LiGaN4H8 (space group #4), hole transport; r2SCAN + spin-orbit coupling; Seebeck coefficient at 900 K (doping 1e+18 per cm³): 763 μV/K; Seebeck coefficient at 900 K (doping 1e+19 per cm³): 565 μV/K; Seebeck coefficient at 900 K (doping 1e+20 per cm³): 367 μV/K; Seebeck coefficient at 900 K (doping 1e+21 per cm³): 174 μV/K
AlWSi (space group #153); r²SCAN; electrons per atom (filled shells, W 5d): 5.4; band centre from the Fermi level (filled shells, W 5d): -2.76 eV; electrons per atom (filled shells, Al 3p): 2.1; band centre from the Fermi level (filled shells, Al 3p): -4.65 eV; electrons per atom (filled shells, Si 3p): 2.8; band centre from the Fermi level (filled shells, Si 3p): -4.31 eV
La2Ag3AuSi4 (space group C222), at 4.5 GPa; r²SCAN; lattice constant a: 6.034 Å; lattice constant b: 10.43 Å; lattice constant c: 6.012 Å; density: 7.993 g/cm³; mean distance to the nearest neighbour: 2.599 Å; shortest distance from Au to its first shell of neighbours: 2.564 Å
ScSBr (space group Pmmn); r2SCAN + spin-orbit coupling; valence split off energy: 0.24 eV; valence spin splitting: 0.00 meV; valence spin splitting coefficient α: 0.00 eV Å; conduction spin splitting: 0.00 meV; conduction spin splitting coefficient α: 0.00 eV Å